crystal, symmetry, method, result
K2Te, Fm-3m, PBEsol+D3(BJ), cell volume V (Z = 4) 492.9 Å³
Li2MgCdBi2, P-4m2, PBEsol, cell volume V 155.8 Å³; number of atoms in the cell 6; volume per atom 25.96 Å³